DFT results

Within r²SCAN, Gd2Ru3Ir2Ga9 (I4/mmm) is found to have a density of 10.57 g/cm³, a cohesive energy of 4.74 eV/atom and a states at Fermi level of 0.25 per eV per atom. Within r²SCAN, PaN2 (C2/c) is found to have a density of 9.66 g/cm³, an energy above competing phases of 865 meV/atom, a cohesive energy of 6.17 eV/atom and a states at Fermi level of 0.37 per eV per atom.